1. monoclinic BiSe2 (C2/m, No. 12): r2SCAN+rVV10 44 component of the elastic stiffness tensor in Voigt notation 6.1 GPa, 55 component of the elastic stiffness tensor in Voigt notation 13.1 GPa, 66 component of the elastic stiffness tensor in Voigt notation 25.8 GPa, 15 component of the elastic stiffness tensor in Voigt notation -5.6 GPa, 25 component of the elastic stiffness tensor in Voigt notation -3.0 GPa, 35 component of the elastic stiffness tensor in Voigt notation -12.7 GPa